Crystal  Symmetry  System  Method  Remark  Result
La4Ir3Zn  Pmm2  +3% [100] uniaxial strain  vdW-DF-cx  -  theoretical bandgap 0.00 eV
Ti4CoIr3  I4/mmm  -  r²SCAN  -  avg. Bader vol. (Ti) 9.1 Å³; avg. Bader vol. (Co) 14.0 Å³; avg. Bader vol. (Ir) 22.3 Å³
BaSnSi2O6  Cmcm  -  r²SCAN  -  bulk modulus −V(∂P/∂V) 76.6 GPa
InGaSnF6  P3m1  -  r²SCAN  signs depend on the cell's orientation  SHG coefficient d22 1.30 pm/V; SHG coefficient d31 0.75 pm/V; SHG coefficient d33 -0.60 pm/V
Ta5Sb  Cmmm  -  MS-B86bl  -  theoretical bandgap 0.00 eV
a-Co69Nb17W14  -  -  r²SCAN  a learned potential made the glass; this method failed its lab check  lattice thermal conductivity κL at 300 K 0.70 W m⁻¹ K⁻¹
Sr2InSn2  C2/m  -  r²SCAN  -  plasma energy ħω_p 1.38 eV; RMS Fermi velocity 3.03 ×10⁵ m/s; ρλ 86.1 ×10⁻¹⁶ Ω m²; lowest free-carrier plasma energy 1.25 eV; Drude plasma energy (maximum over directions) 1.45 eV; best-axis ρλ 79.9 ×10⁻¹⁶ Ω m²
PtCu4Au3  I4/mmm  -  r²SCAN  -  theoretical bandgap 0.00 eV
Ba3Sr2Ca4Mg3Si6O24  P3  -  r²SCAN  -  CBM effective mass 0.44 m₀
BaAgSF  P4/nmm  -  the study of doping limits (r²SCAN+rVV10, against HSE06's band edges)  -  EC − EF at the n-type doping limit 1.15 eV
Ag2GeSeS2  Cmc21  bands: hse06, direction: fastest, kelvin: 300, field: 100, length: 50, alpha: 1.01  ensemble Monte Carlo (on r²SCAN's valleys corrected by HSE06, with an input set by hand)  with an input chosen by hand  peak drift velocity vp of electrons 1.65 10⁷ cm/s; applied field needed to bring electrons to 90% of their highest drift velocity 17 kV/cm; electric field at peak electron drift velocity 23 kV/cm; drop in electron drift velocity from its peak to its value at twice the peak field 35 %; drift velocity of electrons in an electric field of 100 kV/cm 0.56 10⁷ cm/s; average carrier energy for electrons under a 100 kV/cm applied field 0.618 eV
In2AlAsP3H3  Cmc21  -  HSEsol  without LO-TO splitting  maximum zone-center phonon frequency (no LO-TO splitting) 2396 cm-1